Calculated properties

We ran HSE06+BSE on O6 Pd1 Pt1 Se2 [P-1] (uniaxial strain ε = -1% along [001]) and found that its energy of the lowest bright exciton is 2.352 eV. We ran HSE06+BSE on SrNiF6 [R-3m] (at 16 GPa) and found that its energy of the lowest bright exciton is 3.125 eV. When ordered Cs0.5Rb1.5PdH4 [P-4] (at p = 2 GPa) is calculated with HSE06+BSE, the energy of the lowest bright exciton is 3.366 eV. We ran HSE06+BSE on C4 Co1 Li1 O4 [P-43m] (at p = 4 GPa) and found that its energy of the lowest bright exciton is 3.027 eV and its refractive index at 589 nm with excitons is 1.858.